- ordered Mg0.2Hg0.8S (space group R3m, No. 160): r2SCAN+rVV10 conventional cell volume (hexagonal axes, 30 atoms) 748.9 Å³